anti-K2NiF4-type Ca4Bi2O by HSE → high-frequency dielectric constant ε∞ 8.41, real part of the refractive index 2.90, Δn 0.108, below-gap reflectance 0.237, electronic polarizability 31.0 Å³ per formula unit
delta-GeS2 (I41/acd) by r²SCAN and r²SCAN+rVV10 → high-frequency dielectric constant ε∞ 5.05, lattice contribution to the permittivity ε_latt 1.50, real part of the refractive index 2.25, Δn 0.026, below-gap reflectance 0.148, electronic polarizability 9.85 Å³ per formula unit [lab value: GeS2 (amorphous): refractive index = 2.1635 (at 532 nm)]
A-site-ordered perovskite LaCu3Fe4O12 by r²SCAN+U and HSE06 → high-frequency dielectric constant ε∞ 7.54, lattice contribution to the permittivity ε_latt 13.0, real part of the refractive index 2.75, Δn 0.000, below-gap reflectance 0.217, electronic polarizability 33.5 Å³ per formula unit
Cs2NaCo(CN)6 (P21/c) by HSE → high-frequency dielectric constant ε∞ 2.40, real part of the refractive index 1.55, Δn 0.007, below-gap reflectance 0.047, electronic polarizability 23.5 Å³ per formula unit
MgCdSi2P4 (I-4) by r²SCAN → high-frequency dielectric constant ε∞ 8.64, frequency of the lowest-lying optic mode at the zone centre 92 cm⁻¹, highest Γ-point phonon frequency including LO–TO splitting 512 cm⁻¹
KFeCl4 (Pnna) by HSE → high-frequency dielectric constant ε∞ 2.75, real part of the refractive index 1.66, Δn 0.036, below-gap reflectance 0.061, electronic polarizability 14.7 Å³ per formula unit
SrYAl3O7 (Cmm2) by r²SCAN → high-frequency dielectric constant ε∞ 3.05, lattice contribution to the permittivity ε_latt 7.28, real part of the refractive index 1.75, Δn 0.028, below-gap reflectance 0.074, electronic polarizability 15.0 Å³ per formula unit
yttrium aluminum garnet (Y3Al5O12) by r²SCAN → high-frequency dielectric constant ε∞ 3.40, lattice contribution to the permittivity ε_latt 7.71, real part of the refractive index 1.84, Δn 0.000, below-gap reflectance 0.088, electronic polarizability 23.0 Å³ per formula unit [lab value: electronic permittivity = 3.5 (garnet), refractive index = 1.82 (garnet, at 800 nm, 300 K)]
C8H10MnN12 (P-1) by HSE → high-frequency dielectric constant ε∞ 2.92, real part of the refractive index 1.71, Δn 0.404, below-gap reflectance 0.069, electronic polarizability 28.8 Å³ per formula unit
mozartite CaMnSiO4(OH) by r²SCAN+U and HSE06 → high-frequency dielectric constant ε∞ 3.47, lattice contribution to the permittivity ε_latt 6.38, real part of the refractive index 1.86, Δn 0.117, below-gap reflectance 0.091, electronic polarizability 9.95 Å³ per formula unit [lab value: refractive index = 1.92 (mozartite, at 589 nm, greatest principal value)]
LiGeBO4 (I-4) by HSE → high-frequency dielectric constant ε∞ 2.79, real part of the refractive index 1.67, Δn 0.006, below-gap reflectance 0.063, electronic polarizability 6.24 Å³ per formula unit [lab value: refractive index = 1.6914 (at 589 nm, greatest principal value)]
SrSnSeS (Pmm2) by HSE → high-frequency dielectric constant ε∞ 10.7, real part of the refractive index 3.27, Δn 0.967, below-gap reflectance 0.283, electronic polarizability 20.4 Å³ per formula unit
C6H4MoN6O8Zn2 (I-42m) by r²SCAN and r²SCAN+rVV10 → high-frequency dielectric constant ε∞ 2.41, lattice contribution to the permittivity ε_latt 1.46, real part of the refractive index 1.55, Δn 0.077, below-gap reflectance 0.047, electronic polarizability 32.8 Å³ per formula unit
BaVMoO6 (C2) by r²SCAN+U and HSE06 (remark: has imaginary modes) → high-frequency dielectric constant ε∞ 4.39, real part of the refractive index 2.10, Δn 0.413, below-gap reflectance 0.125, electronic polarizability 16.6 Å³ per formula unit, highest polar LO phonon frequency 801 cm⁻¹
Bi2MgSnO6 (R3) by HSE → high-frequency dielectric constant ε∞ 4.88, real part of the refractive index 2.21, Δn 0.048, below-gap reflectance 0.142, electronic polarizability 18.0 Å³ per formula unit
Sr4Nb2O9 (P63/m) by r²SCAN → high-frequency dielectric constant ε∞ 3.55, lattice contribution to the permittivity ε_latt 14.1, real part of the refractive index 1.89, Δn 0.106, below-gap reflectance 0.094, electronic polarizability 25.8 Å³ per formula unit
ilmenite-type TlSbO3 (R-3) by HSE → high-frequency dielectric constant ε∞ 4.07, real part of the refractive index 2.02, Δn 0.060, below-gap reflectance 0.114, electronic polarizability 10.4 Å³ per formula unit
K2TiHF7 (P21/m) by HSE → high-frequency dielectric constant ε∞ 2.01, real part of the refractive index 1.42, Δn 0.036, below-gap reflectance 0.030, electronic polarizability 9.61 Å³ per formula unit
Sn3O4 (Pbam) by HSE → high-frequency dielectric constant ε∞ 5.06, real part of the refractive index 2.25, Δn 0.427, below-gap reflectance 0.148, electronic polarizability 15.9 Å³ per formula unit
CaLa2ZrO6 (R-3) by HSE → high-frequency dielectric constant ε∞ 4.02, real part of the refractive index 2.00, Δn 0.050, below-gap reflectance 0.112, electronic polarizability 17.8 Å³ per formula unit
CuS2O6F2 (P-1) by HSE → high-frequency dielectric constant ε∞ 2.37, real part of the refractive index 1.54, Δn 0.112, below-gap reflectance 0.045, electronic polarizability 10.5 Å³ per formula unit
Nd3Si2O8Cl (C2/c) by HSE → high-frequency dielectric constant ε∞ 3.39, real part of the refractive index 1.84, Δn 0.034, below-gap reflectance 0.087, electronic polarizability 20.9 Å³ per formula unit
tetragonal NaBH4 (P42/nmc) by r²SCAN → high-frequency dielectric constant ε∞ 2.47, lattice contribution to the permittivity ε_latt 4.26, real part of the refractive index 1.57, Δn 0.018, below-gap reflectance 0.049, electronic polarizability 4.20 Å³ per formula unit [lab value: NaBH4 (cubic, Fm-3m): refractive index = 1.542 (at 589 nm)]
Ba3CuNb2O9 (C2/m) by r²SCAN and HSE06 → high-frequency dielectric constant ε∞ 4.61, lattice contribution to the permittivity ε_latt 39.5, real part of the refractive index 2.15, Δn 0.052, below-gap reflectance 0.133, electronic polarizability 26.8 Å³ per formula unit
LaCrTiO6 (P-31c) by r²SCAN+U and HSE06 (remark: has imaginary modes) → high-frequency dielectric constant ε∞ 5.64, real part of the refractive index 2.38, Δn 0.367, below-gap reflectance 0.166, electronic polarizability 16.5 Å³ per formula unit, highest polar LO phonon frequency 783 cm⁻¹
BaTeS2 (Imm2) by HSE → high-frequency dielectric constant ε∞ 5.35, real part of the refractive index 2.31, Δn 0.279, below-gap reflectance 0.157, electronic polarizability 17.2 Å³ per formula unit
NaCaP3O9 (P-1) by HSE → high-frequency dielectric constant ε∞ 2.44, real part of the refractive index 1.56, Δn 0.028, below-gap reflectance 0.048, electronic polarizability 13.5 Å³ per formula unit
strontium chlorapatite (Sr5(PO4)3Cl) by r²SCAN → high-frequency dielectric constant ε∞ 2.83, lattice contribution to the permittivity ε_latt 6.64, real part of the refractive index 1.68, Δn 0.003, below-gap reflectance 0.065, electronic polarizability 27.6 Å³ per formula unit [lab value: refractive index = 1.655 (hexagonal, at 589 nm, along c)]
K3BS3 (P21/c) by HSE → high-frequency dielectric constant ε∞ 3.21, real part of the refractive index 1.79, Δn 0.089, below-gap reflectance 0.080, electronic polarizability 17.9 Å³ per formula unit
matteuccite (NaHSO4·H2O) by r²SCAN → high-frequency dielectric constant ε∞ 2.14, lattice contribution to the permittivity ε_latt 2.64, real part of the refractive index 1.46, Δn 0.048, below-gap reflectance 0.035, electronic polarizability 7.00 Å³ per formula unit [lab value: refractive index = 1.47 (at 589 nm, greatest principal value, 298 K)]
Rb2PuO2Cl4 (C2/m) by HSE → high-frequency dielectric constant ε∞ 2.77, real part of the refractive index 1.66, Δn 0.109, below-gap reflectance 0.062, electronic polarizability 20.5 Å³ per formula unit
Cu2CoF6 (C2/m) by HSE → high-frequency dielectric constant ε∞ 2.43, real part of the refractive index 1.56, Δn 0.111, below-gap reflectance 0.048, electronic polarizability 8.38 Å³ per formula unit